{"compound": "triclinic C₁₂H₁₂HgI₂N₂", "space_group": "P1̄", "method": "HSE06", "theoretical energy band gap [eV]": 3.20}